the cerium scandium cadmium hydride CeScCdH7 [C2/m] was studied in DFT (r2SCAN), where its unit-cell volume equals 401.2 Å³ and its number of formula units Z equals 4.
Within r²SCAN+rVV10, TiN3Cl3 [P-1] is found to have a unit-cell volume of 276.1 Å³ and a number of atoms in the cell of 14.
Within SevenNet-l3i5 (machine-learned potential), normal spinel Mg2SnO4 [Fd-3m] is found to have a unit-cell volume of 652.3 Å³ and a number of formula units Z of 8.
Within DFT (r2SCAN), ZnBe3Se4 [I-42m] is found to have a unit-cell volume of 295.7 Å³ and a number of atoms in the cell of 16.
CGe2Si2 [R3m] was studied in r²SCAN+rVV10, where its unit-cell volume (hexagonal axes) equals 502.4 Å³ and its number of atoms in the cell equals 30.
Within DFT-PBEsol, MgOF [C2/m] is found to have a unit-cell volume (12 atoms) of 118.9 Å³ and a volume per atom of 9.912 Å³.
Within DFT (r2SCAN), BaMn2O6As [I4mm] is found to have a unit-cell volume of 239.4 Å³, a number of atoms in the cell of 20 and a volume per atom of 11.97 Å³.
V2Na5N2F10 [P-1] was studied in r²SCAN+U, where its unit-cell volume (38 atoms) equals 566.2 Å³ and its volume per atom equals 14.90 Å³.
wurtzite GaN [P63mc] was studied in PET-OMATPES (a learned potential that was trained on r²SCAN), at its own relaxed structure and not DFT's, where its unit-cell volume equals 45.72 Å³ and its number of formula units Z equals 2.
the titanium indium nitride Ti6In2N [P-3m1] was studied in r²SCAN+D3(BJ)-ATM, where its unit-cell volume (9 atoms) equals 144.3 Å³.
Within r²SCAN+rVV10, the Cs-Hg compound CsHg [R-3m] is found to have a unit-cell volume (hexagonal axes) of 657.6 Å³, a number of formula units Z of 6 and a volume per atom of 54.80 Å³.
Within r²SCAN+rVV10, the magnesium telluride MgTe9 [C2] is found to have a unit-cell volume (Z = 6) of 1971 Å³.
Within hybrid DFT (HSE06), the lutetium aluminum oxide LuAlO3 [P63cm] is found to have a unit-cell volume (30 atoms) of 336.9 Å³ and a volume per atom of 11.23 Å³.
Within MACE-MPA-0 (machine-learned potential), the calcium tin oxide CaSnO2 [Pmma] is found to have a unit-cell volume (8 atoms) of 135.5 Å³.
rock-salt BaSe was studied in PET-OMat-S+D3(BJ) (machine-learned potential), where its unit-cell volume (Z = 4) equals 288.6 Å³.
Within HSE06+D3, MgCuBa2O2SeF [P4/nmm] is found to have a unit-cell volume (16 atoms) of 267.5 Å³ and a volume per atom of 16.72 Å³.
demicheleite-(I) (BiSI) [Pnma] was studied in r²SCAN+D3(BJ), where its unit-cell volume equals 373.0 Å³ and its number of atoms in the cell equals 12.
Within PET-OMat-S (machine-learned potential), WTaSi4 [Cmmm] is found to have a unit-cell volume of 170.5 Å³ and a number of formula units Z of 2.
Be2RbBO3F2 [R32] was studied in r²SCAN+D3(BJ), where its unit-cell volume (hexagonal axes) equals 330.2 Å³ and its number of atoms in the cell equals 27.
Within DFT-PBEsol, the Sr-Mg-Ag compound SrMg2Ag [Cmcm] is found to have a unit-cell volume of 418.3 Å³, a number of atoms in the cell of 16 and a volume per atom of 26.15 Å³.
Within mBEEF, the Zr-Ru-Zn compound Zr3RuZn2 [P4/mmm] is found to have a unit-cell volume (Z = 1) of 107.5 Å³.
Within SevenNet-l3i5 (machine-learned potential), the titanium tungsten carbide Ti2WC2 [Cm] is found to have a unit-cell volume of 119.6 Å³ and a number of formula units Z of 2.
Within hybrid DFT (HSE06), the Pd-Ag-Al compound Pd2Ag2Al [I4/mmm] is found to have a unit-cell volume (Z = 2) of 156.8 Å³.
the cesium zinc phosphide Cs4ZnP2 [R-3m] was studied in DFT-PBE, where its unit-cell volume (hexagonal axes, 21 atoms) equals 928.6 Å³ and its volume per atom equals 44.22 Å³.